Computed values

GGA-PBEsol gives Ni<sub>8</sub>As<sub>2</sub>P [C2/m, No. 12] a unit-cell volume (Z = 2) of 247.0 Å³. SevenNet-l3i5 (machine-learned potential) predicts that Sn<sub>5</sub>CdTe<sub>6</sub> [C2/m, No. 12] has a unit cell volume (24 atoms) of 772.9 Å³ and a volume per atom of 32.20 Å³. PET-OMat-S (machine-learned potential) gives Zn<sub>4</sub>Pd<sub>2</sub>Pt<sub>3</sub> [P-3m1, No. 164] a unit cell volume of 132.6 Å³ and a number of atoms in the cell of 9. r²SCAN predicts that SnSi<sub>3</sub> [P2/m, No. 10] has a volume of the unit cell of 187.5 Å³ and a number of atoms in the cell of 8. GGA-PBEsol predicts that Zn<sub>2</sub>BaSi [R3m, No. 160] has a unit cell volume (hexagonal axes, 12 atoms) of 274.8 Å³ and a volume per atom of 22.90 Å³. PET-OMat-S (machine-learned potential) gives Al<sub>4</sub>N<sub>3</sub>P [Amm2, No. 38] a cell volume (16 atoms) of 205.9 Å³. r2SCAN+rVV10 predicts that K3SrMg2Cl9 [P-3m1] has a conventional cell volume (15 atoms) of 412.5 Å³. LDA gives ε-Fe a unit cell volume (2 atoms) of 19.07 Å³.